First-principles data

[r2SCAN+rVV10] As9Ba11In [#45]: effective mass of electrons = 2.00 m0
[DFT (r2SCAN)] Al3As2InSb2 [#160]: effective mass of electrons = 0.09 m0
[r2SCAN+rVV10] AuK2Sb [#63]: effective mass of electrons = 0.35 m0
[r2SCAN+U+rVV10] MnBr2·2H2O [C2/m]: effective mass of electrons = 0.37 m0
[r2SCAN+rVV10] AcLaNa2S4 [#10]: effective mass of electrons = 0.68 m0
[r2SCAN+rVV10] ErS4Tl2Y [#10]: effective mass of electrons = 0.90 m0
[r2SCAN+rVV10] Br7Ca2CsRb2 [#139]: effective mass of electrons = 0.40 m0
[r2SCAN+rVV10] Cl3Lu [#148]: effective mass of electrons = 1.90 m0
[r2SCAN+rVV10] WMoS4 [P-6m2]: effective mass of electrons = 0.71 m0
[DFT (r2SCAN)] YWN3 [R3c]: effective mass of electrons = 0.68 m0
[r2SCAN+rVV10] C14H34B18CoOS4 [P1]: effective mass of electrons = 5.40 m0
[WC] Cd2MgS3 [#156], (0001) in-plane biaxial strain of +1.2%: effective mass of electrons = 0.16 m0
[DFT (r2SCAN)] Y2CdF8 [C2/m]: effective mass of electrons = 0.82 m0
[r2SCAN+U] Ca2FeTaO6 [P21/m]: effective mass of electrons = 5.80 m0
[DFT (r2SCAN)] HfTiO4 [P-421m], +1% biaxial strain in the (001) plane, other dimensions held (remark: doubtful): effective mass of electrons = 3.47 m0
[hybrid DFT (HSE06)] O8S2Sn [#12], P = 3 GPa: effective mass of electrons = 0.67 m0